First-principles data

| Compound | Space group | Method | Result |
|---|---|---|---|
| Ag₅In₄ | I4/mmm | GGA-PBEsol | cell volume V 349.3 Å³; number of atoms in the cell 18 |
| Na₂PtP₂ | Cmcm | GGA-PBE | cell volume V (20 atoms) 407.4 Å³; volume per atom 20.37 Å³ |
| Fe₂CoNi | R3̄m | PET-OMat-S (machine-learned potential) | cell volume V (hexagonal axes) 134.9 Å³; number of formula units Z 3 |
| NiMoP2 | P63/mmc | GGA-PBEsol | cell volume V 105.5 Å³; number of formula units Z 2 |
| CuInS₂ | P3m1 | PET-MAD-S 1.6 (machine-learned potential) | cell volume V (4 atoms) 76.95 Å³ |
| TaNb₆Al | Cmmm | r²SCAN | cell volume V (Z = 2) 283.5 Å³ |
| Zr₂NiZnAl₂ | C2/m | PET-OMAD-S (machine-learned potential) | cell volume V 197.4 Å³; number of atoms in the cell 12 |
| NiCu₃ | Pm3̄m | GGA-PBEsol | cell volume V (Z = 1) 44.01 Å³ |
| Pb₂OFCl | Cmme | GGA-PBE | cell volume V 436.2 Å³; number of atoms in the cell 20 |
| LuAlO₃ perovskite | - | r²SCAN+D3 | cell volume V 196.6 Å³; number of atoms in the cell 20 |
| GaAlNAs | P3m1 | GGA-PBE | cell volume V (4 atoms) 66.34 Å³; volume per atom 16.58 Å³ |
| Y₂AgS | Cmcm | r²SCAN | cell volume V (Z = 4) 369.1 Å³; volume per atom 23.07 Å³ |
| inverse Heusler Co₂NiGa | - | r²SCAN-L | cell volume V 182.6 Å³; number of formula units Z 4; volume per atom 11.41 Å³ |
| Re2AlGaSi2 | P21/m | GGA-PBEsol | cell volume V 162.1 Å³; number of formula units Z 2 |
| Cd₄S₂SeTe | Pmmm | GGA-PBEsol | cell volume V 177.1 Å³; number of formula units Z 1; volume per atom 22.14 Å³ |
| tetragonal PbTiO₃ | - | GGA-PBEsol | cell volume V (Z = 1) 63.51 Å³; volume per atom 12.70 Å³ |